Calculated properties

At the r2SCAN+D4 level, HgHI in P4/nmm, #129 shows a magnetic moment of 0.00 μB per formula unit.